Q: What does r²SCAN give for tetragonal Y2Nb2Ge2C (I4/mmm)?
A: The hull distance is 109 meV/atom, the E_coh is 5.95 eV atom⁻¹, the electronic DOS g(E_F) is 0.52 per eV per atom, the bare electronic specific heat coefficient γ is 8.54 mJ/(mol K²) and the ρ_calc is 6.35 g/cm3.

Q: What does r²SCAN give for tetragonal CaPd2Au4 (I4/mmm)?
A: The hull distance is 0.0 meV/atom, the E_coh is 3.88 eV atom⁻¹, the electronic DOS g(E_F) is 0.33 per eV per atom, the bare electronic specific heat coefficient γ is 5.39 mJ/(mol K²), the ρ_calc is 13.33 g/cm3 and the formation enthalpy with spin-orbit coupling is -0.456 eV atom⁻¹.

Q: What does r²SCAN give for Ho2Mo2C3 (C2/m)?
A: The hull distance is 31 meV/atom, the electronic DOS g(E_F) is 0.36 per eV per atom, the bare electronic specific heat coefficient γ is 6.02 mJ/(mol K²) and the ρ_calc is 9.04 g/cm3.

Task: estimate the r²SCAN result for orthorhombic TaRu (Cmmm).
Answer: hull distance 52 meV/atom, E_coh 7.50 eV atom⁻¹, electronic DOS g(E_F) 0.81 per eV per atom, bare electronic specific heat coefficient γ 3.82 mJ/(mol K²), ρ_calc 14.89 g/cm3 and formation enthalpy with spin-orbit coupling -0.387 eV atom⁻¹
Experiment gives TaRu (L1_0, P4/mmm) a density of 14.83 g/cm³.

Q: What does r²SCAN give for tetragonal Zr5Te4 (I4/m)?
A: The hull distance is 0.0 meV/atom, the E_coh is 5.13 eV atom⁻¹, the electronic DOS g(E_F) is 0.62 per eV per atom, the bare electronic specific heat coefficient γ is 13.23 mJ/(mol K²), the ρ_calc is 7.01 g/cm3 and the formation enthalpy with spin-orbit coupling is -0.953 eV atom⁻¹.

Q: What does r²SCAN give for monoclinic CuAgGa (C2/m)?
A: The hull distance is 56 meV/atom, the E_coh is 3.22 eV atom⁻¹, the electronic DOS g(E_F) is 0.24 per eV per atom, the bare electronic specific heat coefficient γ is 1.68 mJ/(mol K²) and the ρ_calc is 8.88 g/cm3.

Task: estimate the r²SCAN result for monoclinic YAu11In (C2/m).
Answer: hull distance 78 meV/atom, E_coh 3.60 eV atom⁻¹, electronic DOS g(E_F) 0.32 per eV per atom, bare electronic specific heat coefficient γ 9.8 mJ/(mol K²), ρ_calc 15.64 g/cm3 and formation enthalpy with spin-orbit coupling -0.210 eV atom⁻¹

Task: estimate the r²SCAN result for Ca6CuAg5 (Cmmm).
Answer: hull distance 50 meV/atom, E_coh 2.79 eV atom⁻¹, electronic DOS g(E_F) 0.82 per eV per atom, bare electronic specific heat coefficient γ 23.0 mJ/(mol K²) and ρ_calc 4.75 g/cm3